{"compound": "Al₂SeS₂", "space_group": "P3m1", "method": "r2SCAN+rVV10", "volume per atom [Å³ per atom]": 20.7}
{"compound": "MgRh5", "space_group": "P-62m", "system": "+1% biaxial strain in the (0001) plane", "method": "N12", "volume per atom [Å³ per atom]": 14.2}